LaZnIn₄ [#11]
functional: r²SCAN
single-crystal elastic constant C46: -0.4 GPa